First-principles data

LaRu4B4 in P42/n, #86 by GGA-PBE → magnetic moment 0.00 μB per formula unit
NbVTi2O8 in C222, #21 by r²SCAN (remark: another spin order may be lower) → magnetic moment 2.00 μB per formula unit
MnCuTe2 in P-3m1, #164 by GGA-PBE (remark: another spin order may be lower) → magnetic moment 3.98 μB per formula unit
LiMg2AlO4 in Cmmm by r²SCAN → magnetic moment 0.00 μB per formula unit
VCo3N in Pm-3m, #221 by WC (remark: another spin order may be lower) → magnetic moment 4.45 μB per formula unit
Ag3MnF7 in P4/mbm, #127 by r2SCAN+rVV10 → magnetic moment 0.00 μB per formula unit
Zr4PdGa in I422, #97 by r²SCAN → magnetic moment 0.00 μB per formula unit
Bi2SeS2 in R-3m, #166 by HSE06+D3 → magnetic moment 0.00 μB per formula unit
Li2NbOsO6 in R3 by GGA-PBEsol (remark: other calculations of this phase find no net moment) → magnetic moment 1.97 μB per formula unit
Fe3GeH in Pm-3m, #221 by GGA-PBE → magnetic moment 5.35 μB per formula unit
Heusler Ru2MnGa in Fm-3m by rev-vdW-DF2 (remark: in its own antiferromagnetic order) → magnetic moment 0.00 μB per formula unit
Ba2Mn2NpN6 in R-3m, #166 by r²SCAN → magnetic moment 0.00 μB per formula unit
Hf4IrNi in F-43m, #216 by GGA-PBE → magnetic moment 0.00 μB per formula unit
Sr2AgZn in Amm2 by r²SCAN → magnetic moment 0.00 μB per formula unit
iron palladium (FePd) in Pm-3m, #221 by vdW-DF-cx (remark: not the ground state) → magnetic moment 3.35 μB per formula unit
Li4HfS4 in Pnma, #62 by r²SCAN → magnetic moment 0.00 μB per formula unit
LiCe2RuO6 in C2/m, #12 by GGA-PBEsol (remark: another spin order may be lower) → magnetic moment 1.0 μB per formula unit
Hf5CrRu4 in Pmma by r²SCAN → magnetic moment 0.00 μB per formula unit
Rb2MoOCl5 in I4mm, #107 by GGA-PBEsol (remark: other calculations of this phase find no net moment) → magnetic moment 1.00 μB per formula unit
TlZnVO4 in Cc, #9 by r²SCAN → magnetic moment 0.00 μB per formula unit
Sb2O3 in Pccn by GGA-PBE → magnetic moment 0.00 μB per formula unit
Ti2CrMnO6 in P1, #1 by PBE+U → magnetic moment 1.0 μB per formula unit
MoInO4 in P21/c, #14 by r²SCAN → magnetic moment 0.95 μB per formula unit
CaAg3PS in F-43m, #216 by r2SCAN+rVV10 → magnetic moment 0.00 μB per formula unit
Sr2MoOS3 in Pnma, #62 by r²SCAN → magnetic moment 0.00 μB per formula unit
Zn2GeS4 in I-42m, #121 by r²SCAN → magnetic moment 0.00 μB per formula unit
PdTaO4 in Cmmm by r²SCAN → magnetic moment 0.00 μB per formula unit
FeIr2Co in P4/mmm, #123 by HSE (remark: other calculations of this phase find no net moment) → magnetic moment 6.10 μB per formula unit
Zr4Pd2N in Fd-3m, #227 by r²SCAN → magnetic moment 0.00 μB per formula unit
BaRh2B2H in I4mm, #107 by r²SCAN → magnetic moment 0.00 μB per formula unit
BaPtP in P21/c, #14 by r²SCAN → magnetic moment 0.00 μB per formula unit
Rb4Ge9 in I4mm, #107 by r²SCAN → magnetic moment 0.00 μB per formula unit